| Compound | Space group | Functional | Result |
|---|---|---|---|
| Ga2BiSb | P-4m2 | optB88-vdW | cell volume V 128.8 Å³; number of formula units Z 1; volume per atom 32.19 Å³ |
| MgMnVTe3 | P-6c2 | r²SCAN | conventional cell volume 296.3 Å³; number of atoms in the cell 12; volume per atom 24.69 Å³ |
| α-PbO2-type SnO2 | Pbcn | rigid-ion Morse (force field) | cell volume V 142.2 Å³; number of atoms in the cell 12; volume per atom 11.85 Å³ |
| Hf5Te4Se4 | C2/m | r²SCAN | unit cell volume (Z = 2) 669.1 Å³; volume per atom 25.74 Å³ |
| B6Mg2V | P6/mmm, no. 191 | GGA-PBE | cell volume 79.38 Å³; number of formula units Z 1 |
| AuCa2Pd | Fm-3m, no. 225 | r²SCAN | volume of the unit cell (Z = 4) 360.5 Å³ |
| CaInN | Cmcm, no. 63 | r²SCAN+rVV10 | conventional cell volume (12 atoms) 211.8 Å³; volume per atom 17.65 Å³ |
| Ba2HgO4Zn | P4/mmm, no. 123 | PET-OMat-S (machine-learned potential) | cell volume V 156.7 Å³; number of formula units Z 1; volume per atom 19.59 Å³ |
| AgCuMg3RhY3 | P-6, no. 174 | r²SCAN | conventional cell volume (Z = 1) 196.8 Å³; volume per atom 21.87 Å³ |
| Rb3Mn2Br7 | I4/mmm | r²SCAN+U | unit-cell volume (Z = 2) 798.0 Å³ |
| CuInNi | P3m1, no. 156 | PET-OMat-S (machine-learned potential) | unit cell volume 86.59 Å³; number of atoms in the cell 6 |
| Cs3NpS6Y2 | C2/m, no. 12 | r²SCAN+rVV10 | unit-cell volume 702.0 Å³; number of atoms in the cell 24 |
| In3AsSb2 | I-4m2 | GGA-PBEsol | cell volume (12 atoms) 389.4 Å³ |
| M-yttrium tantalate | C2/c, no. 15 | r²SCAN | volume of the conventional unit cell (Z = 4) 294.3 Å³ |
| indium vanadate | Cmmm, no. 65 | LDA | cell volume 132.0 Å³; number of formula units Z 2 |
| Al2Pt3Sr | P6/mmm, no. 191 | r²SCAN | cell volume V 109.4 Å³; number of formula units Z 1 |
| HfZrS4 | C2/c | r²SCAN+rVV10 | cell volume V (24 atoms) 542.6 Å³ |
| BaPd5 | P6/mmm | r²SCAN | unit cell volume 116.0 Å³; number of atoms in the cell 6; volume per atom 19.33 Å³ |
| HfFeNi4 | R3m | GGA-PBEsol | cell volume V (hexagonal axes) 218.6 Å³; number of atoms in the cell 18; volume per atom 12.14 Å³ |
| C18H16Cl2N4Pd | P-1, no. 2 | r²SCAN+D3(BJ) | cell volume (41 atoms) 419.2 Å³; volume per atom 10.22 Å³ |
| La2Pd2Au | Cmmm | r²SCAN | cell volume V 239.2 Å³; number of formula units Z 2 |
| Si2Te | Pmmn | r²SCAN | volume of the conventional unit cell (Z = 2) 157.0 Å³; volume per atom 26.16 Å³ |
| lutetium oxychloride | R-3m, no. 166 | GGA-PBE | cell volume V (hexagonal axes, 18 atoms) 371.5 Å³; volume per atom 20.64 Å³ |
| Ta10Nb | C2/m | r²SCAN | cell volume V 397.1 Å³; number of formula units Z 2; volume per atom 18.05 Å³ |
| Sr4PtBO3N | Imm2 | r²SCAN+rVV10 | cell volume V 374.8 Å³; number of atoms in the cell 20 |
| GeO4Sn | I4_1/a, no. 88 | GGA-PBE | conventional cell volume 259.6 Å³; number of formula units Z 4 |
| Q-phase sodium niobate | - | r²SCAN | unit cell volume (Z = 4) 237.8 Å³ |
| α-zinc orthovanadate | - | r²SCAN | unit-cell volume 575.8 Å³; number of formula units Z 4; volume per atom 11.07 Å³ |
| C2H9N4O4Bi | Cc, no. 9 | r²SCAN+D3(BJ) | unit cell volume (Z = 4) 754.1 Å³; volume per atom 9.427 Å³ |
| ordered Cd0.75Zn0.25Te | P3m1, no. 156 | Stillinger-Weber (force field) | cell volume V 259.5 Å³; number of atoms in the cell 8 |
| As2Na4Zn | R-3m, no. 166 | SOGGA | unit-cell volume (hexagonal axes, Z = 3) 551.9 Å³ |
| ordered Zr0.5Ti0.5N | R-3m, no. 166 | GGA-PBEsol | cell volume (hexagonal axes) 126.6 Å³; number of atoms in the cell 12 |